Simulation summary

According to r²SCAN+rVV10 shifted to the HSE06 gap, Cu2P8Se3I2 (Pbcm) has a theoretical absorption threshold measured from the band-gap energy of 0.16 eV, an optical absorption edge at 10 μm⁻¹ (direct transitions only) of 2.70 eV, a direct absorption coefficient at 589 nm of 0.00 per μm and a theoretical maximum power conversion efficiency of a 0.5 μm thick solar cell from direct absorption of 14.8 %.
At the r²SCAN+rVV10 level, SnZnAg2S3 (I-42m) shows a magnetic moment per atom of 0.00 μB per atom.
According to r²SCAN, Ca2CuO3 (Immm) (at 600 K) has a 50% quantile of the κ_L-weighted phonon frequency distribution of 112 cm⁻¹ and a 90% quantile of the κ_L-weighted phonon frequency distribution of 292 cm⁻¹.
According to r²SCAN, Cd2MgTe3 (Cc) has a high-frequency dielectric constant ε_∞ (r2SCAN) of 6.44.
At the r²SCAN level, Zr5Ge3P (P6_3/mcm) shows a theoretical band gap of 0.00 eV.
At the r²SCAN+rVV10 level, Fm-3m Co2MnSi(110) on Fd-3m MgAl2O4(110) shows a shortest interatomic distance across the interface of 1.89 Å and a dipole-induced potential shift at the interface of 0.935 eV.
At the r²SCAN with the gap of G0W0 from r²SCAN, with independent particles level, BiPtIr2Hf2ScSb2 (Imm2) (gap: G0W0, wavelength: 365, period: 100, width: 30, height: 150) shows a n (film, λ = 365 nm) of 3.85 and a film k at 365 nm of 2.56.
At the r²SCAN shifted to the HSE06 gap with spin–orbit coupling level, Bi2Se2IBr (P3m1) shows an ordinary index n_o at 589 nm (E ⊥ c) of 3.75 and a refractive index at 589 nm for light polarized along c of 3.53.
According to r²SCAN, PtCo2Hf8 (C2/m) has a theoretical SOC-corrected band gap of 0.00 eV.
At the r²SCAN level, AuCu2La2 (C2/m) shows an ω_p of 3.13 eV, a r.m.s. Fermi speed of 3.50 ×10⁵ m/s, a ρλ of 18.9 ×10⁻¹⁶ Ω m², a smallest intraband plasma frequency of 2.64 eV, a maximum Drude plasma frequency of 3.63 eV and a ρλ along the most favorable axis of 14.5 ×10⁻¹⁶ Ω m².
At the r²SCAN level, Pt2SrBa (Amm2) shows a formation energy from the elements of -0.84 eV/atom.
According to DD-RSH-CAM, the N_{i} defect in MgCN2 (R-3m) has a (+/0) donor level above the valence band of 0.84 eV, a donor ionization energy (+/0) of 5.89 eV, an acceptor ionization energy (0/−) of 3.51 eV, a (0/−) acceptor level below the conduction band of 3.22 eV, a (−/3−) transition level above the valence band of 4.77 eV and a (−/3−) transition level below the conduction band of 1.96 eV.
According to r²SCAN, PtS (P4_2/m) has an explicit (electron-phonon) part of the temperature derivative of the energy gap at 300 K of -0.15 meV/K, an explicit (electron-phonon) part of the zero-point shift of E_g of -24 meV and a fixed-lattice el-ph ΔE_g(300 K) including ZPR of -55 meV.
According to r²SCAN+U, Co3O5F (Pmn2_1) has an elastic stiffness C11 of 437 GPa, an elastic stiffness C12 of 153 GPa, an elastic stiffness C13 of 76.9 GPa, an elastic stiffness C22 of 330 GPa, an elastic stiffness C23 of 179 GPa and an elastic stiffness C33 of 236 GPa.
According to r²SCAN, Sn2SiGe5 (Cm) (+3% biaxial strain parallel to (001)) (remark: without LO-TO splitting) has a maximum zone-center phonon frequency (no LO-TO splitting) of 359 cm⁻¹.
At the r²SCAN level, Ga4Zn3Ca2Si (P-4m2) shows an interband ε_2 averaged over 800–2500 nm of 23.